DFT results

θ-Al<sub>2</sub>O<sub>3</sub> in C2/m, gallium dopant on an aluminum site (Ga<sub>Al</sub>) by DFT-HSE06 (remark: at or just beyond a band edge in HSE06) -> charge-state transition level (0/1−) referenced to the VBM 6.81 eV, charge-state transition level (0/1−) under the CBM -0.24 eV
akimotoite (MgSiO<sub>3</sub>), ytterbium dopant on a magnesium site (Yb<sub>Mg</sub>) by DFT-HSE06 (remark: further charges may be stable) -> charge-state transition level (1+/0) referenced to the VBM 5.04 eV, charge-state transition level (1+/0) under the CBM 3.10 eV
wurtzite GaN, boron-fluorine pair (B<sub>Ga</sub>–F<sub>i</sub>) by DFT-HSE06 (remark: B_Ga–F_i can rearrange into a lower defect) -> charge-state transition level (0/1−) referenced to the VBM 1.83 eV, charge-state transition level (0/1−) under the CBM 1.37 eV
ZnSnF6 in R-3, O on F's site by DFT-HSE06 -> charge-state transition level (1+/0) referenced to the VBM 1.01 eV, charge-state transition level (1+/0) under the CBM 5.35 eV, charge-state transition level (0/1−) referenced to the VBM 4.05 eV, charge-state transition level (0/1−) under the CBM 2.31 eV
Ca<sub>2</sub>Sb<sub>2</sub>S<sub>5</sub> in P2<sub>1</sub>/c, native antimony interstitial (Sb<sub>i</sub>) by r²SCAN+rVV10 with HSE06 band edges (remark: further charges may be stable) -> charge-state transition level (3+/2+) referenced to the VBM 0.18 eV, charge-state transition level (3+/2+) under the CBM 1.96 eV, charge-state transition level (2+/1+) referenced to the VBM 1.13 eV, charge-state transition level (2+/1+) under the CBM 1.01 eV, charge-state transition level (1+/0) referenced to the VBM 1.38 eV, charge-state transition level (1+/0) under the CBM 0.76 eV
wurtzite AlN in P63mc, B on Al's site next to Sc on Al's site by DFT-HSE06 -> charge-state transition level (1+/0) referenced to the VBM 0.83 eV, charge-state transition level (1+/0) under the CBM 4.77 eV, charge-state transition level (0/1−) referenced to the VBM 5.52 eV, charge-state transition level (0/1−) under the CBM 0.07 eV
amorphous ZrSiO4, interstitial Ag, mean over sites by DFT-HSE06 (remark: this method failed its lab check; a learned potential made the glass) -> charge-state transition level (0/1−) referenced to the VBM 4.61 eV, charge-state transition level (0/1−) under the CBM 0.95 eV, charge-state transition level (1+/1−) referenced to the VBM 4.64 eV, charge-state transition level (1+/1−) under the CBM 0.92 eV
Cd<sub>3</sub>BeTe<sub>4</sub> in I-42m, native cadmium interstitial (Cd<sub>i</sub>) by DFT-HSE06 (remark: further charges may be stable) -> charge-state transition level (2+/1+) referenced to the VBM 1.16 eV, charge-state transition level (2+/1+) under the CBM 0.90 eV, charge-state transition level (1+/0) referenced to the VBM 1.36 eV, charge-state transition level (1+/0) under the CBM 0.71 eV
monoclinic HfO<sub>2</sub>, magnesium-titanium pair (Mg<sub>Hf</sub>–Ti<sub>Hf</sub>) by DFT-HSE06 -> charge-state transition level (0/2−) referenced to the VBM 1.38 eV, charge-state transition level (0/2−) under the CBM 4.31 eV, charge-state transition level (2−/3−) referenced to the VBM 4.36 eV, charge-state transition level (2−/3−) under the CBM 1.33 eV
rutile (TiO<sub>2</sub>), iridium dopant on a titanium site (Ir<sub>Ti</sub>) by DD-RSH-CAM (remark: further charges may be stable) -> charge-state transition level (0/1−) referenced to the VBM 2.08 eV, charge-state transition level (0/1−) under the CBM 1.99 eV
Cd<sub>3</sub>Se<sub>2</sub>S in Cc, missing sulfur atom (v<sub>S</sub>) by DD-RSH-CAM (remark: further charges may be stable) -> charge-state transition level (2+/0) referenced to the VBM 1.49 eV, charge-state transition level (2+/0) under the CBM 0.71 eV
ScVTe<sub>2</sub>O<sub>8</sub> in P2<sub>1</sub>/c, zirconium dopant on a scandium site (Zr<sub>Sc</sub>) by DFT-HSE06 (remark: further charges may be stable) -> charge-state transition level (1+/0) referenced to the VBM 2.89 eV, charge-state transition level (1+/0) under the CBM 1.10 eV